{"compound": "PbSnMoO₆", "space_group": "#143", "method": "derived from AFQMC on cohesion (with the RPA's size correction)", "correlation part of the cohesive energy [eV/atom]": 2.83}